Simulation summary

Compound & Case & Method & Remark & Δφ$_{Bn}$, doped minus clean interface [eV] \\
\hline
Y in place of Ti at the interface of C49-TiSi2(021) on Si(110) & 0.6×10¹⁴ per cm² & r²SCAN & an idealized interface; this method failed its lab check & -0.01 \\
B_Si substitutional impurity at the CoSi(001)∥Si(001) interface & impurity sheet density 0.67×10¹⁴ cm⁻² & r²SCAN & an idealized interface; this method failed its lab check & 0.07 \\
bismuth impurity on the Si site at the C49 TiSi$_{2}$(021)/Si(110) interface & impurity sheet density 1.19×10¹⁴ cm⁻² & HSE06 & an idealized interface; the same calculation in r2SCAN failed its lab check & -0.14 \\
P in place of Si at the interface of C49-TiSi2(010) on Si(001) & 1.69×10¹⁴ per cm² & r²SCAN & an idealized interface; this method failed its lab check & 0.06 \\
NiSi(212)/Si(001) interface with interstitial F & impurity sheet density 1.69×10¹⁴ cm⁻² & r²SCAN & another sort of site lies lower; a lone dopant may differ; an idealized interface; this method failed its lab check & 0.11 \\
N_Si substitutional impurity at the PtSi(001)∥Si(001) interface & impurity sheet density 0.84×10¹⁴ cm⁻² & r²SCAN & another sort of site lies lower; the Fermi level reaches a band edge; an idealized interface; this method failed its lab check & 0.04 \\